Simulation summary

Formula; Symmetry; Method; Result
Ba3Mo2O9; R-3m, No. 166; DFT-r2SCAN; "unit cell volume (hexagonal axes) 593.5 Å³; number of formula units Z 3"
Zr4FeGa; P4/mcc, No. 124; MACE-MPA-0 (machine-learned potential); "unit cell volume (12 atoms) 236.4 Å³; volume per atom 19.70 Å³"
Mg4Zr4Pd3Pt5; Cm, No. 8; DFT-r2SCAN; "unit cell volume 571.0 Å³; number of formula units Z 2; volume per atom 17.84 Å³"
YC; Pnma, No. 62; r²SCAN+rVV10; "unit cell volume 536.3 Å³; number of atoms in the cell 32; volume per atom 16.76 Å³"
K2AgVS4; Fddd, No. 70; BLYP; "unit cell volume (64 atoms) 1892 Å³; volume per atom 29.57 Å³"
ErVO4; I41/a; DFT-r2SCAN; unit cell volume (24 atoms) 275.5 Å³
MoO(OH)2; Cc; r²SCAN+D4; unit cell volume (Z = 4) 253.7 Å³
Ti5Ge3; P63/mcm; RPBE; unit cell volume (Z = 2) 266.1 Å³